{"compound": "NaCl-type CaSe", "method": "GGA-PBE", "isotropic shear modulus [GPa]": 32.4, "isotropic Young's modulus [GPa]": 79.3, "isotropic Poisson's ratio": 0.224, "elastic constant C11 [GPa]": 105, "elastic constant C12 [GPa]": 19.5, "elastic constant C13 [GPa]": 19.5}